DFT results

Crystal; Symmetry; Functional; Remark; Result
Tl2Ni(SeO4)2·6H2O; P21/c; r2SCAN+U; -; "stiffness matrix element C11 37.0 GPa; stiffness matrix element C12 20.1 GPa; stiffness matrix element C13 24.1 GPa; stiffness matrix element C22 46.1 GPa; stiffness matrix element C23 17.0 GPa; stiffness matrix element C33 48.2 GPa"
TmTl(100) (Pm-3m)/SrHfO3(010) (Pnma); -; r2SCAN+rVV10; this method failed a lab check: work of separation; work of separation 2.21 J/m²
LiHSO4; P2_1/c, #14; r2SCAN+rVV10; -; "H–O nearest-neighbor distance 1.00 Å; S–O nearest-neighbor distance 1.44 Å; Li–O nearest-neighbor distance 1.86 Å"
Sr3Fe2TcO9; C2/m; r2SCAN+U; -; "magnetisation μ0M 0.26 T; electron spin polarisation at εF -100 %"